Simulation summary

formula  symmetry  functional  result
rhombohedral Ni17Er2B3  R-3m  DFT (PBE)  unit cell volume (hexagonal axes) 775.5 Å³; number of atoms in the cell 66; volume per atom 11.75 Å³
monoclinic WSr3O6  C2/m  r2SCAN meta-GGA  volume of the conventional unit cell (20 atoms) 297.3 Å³
orthorhombic Ge5Te3Br4  Imm2  optB86b-vdW  unit-cell volume (24 atoms) 692.2 Å³; volume per atom 28.84 Å³
hexagonal PbTaS2  P63/mmc  DFT (PBEsol)  volume of the conventional unit cell (8 atoms) 170.0 Å³
tetragonal CaSr2GeO  P4/mmm  SG4  unit cell volume (Z = 1) 118.6 Å³
rhombohedral Ca3O4H2  R-3m  r2SCAN+rVV10  unit cell volume (hexagonal axes) 318.1 Å³; number of formula units Z 3; volume per atom 11.78 Å³
monoclinic Pt2Mg2GeSi  P21/m  r2SCAN meta-GGA  volume of the conventional unit cell (24 atoms) 396.2 Å³
orthorhombic MgCaGe  Pnma  r2SCAN meta-GGA  cell volume V 277.3 Å³; number of formula units Z 4; volume per atom 23.11 Å³
Fe2Be  I4/mmm  r2SCAN meta-GGA  unit cell volume (Z = 2) 62.16 Å³; volume per atom 10.36 Å³
trigonal ordered Mg0.5Zn0.5Se  P3m1  DFT (PBEsol)  unit-cell volume (8 atoms) 194.0 Å³
orthorhombic HfGd2O5  Cmcm  r2SCAN meta-GGA  cell volume 512.6 Å³; number of atoms in the cell 32
hexagonal InLaSr  P63/mmc  r2SCAN meta-GGA  unit cell volume 208.1 Å³; number of atoms in the cell 6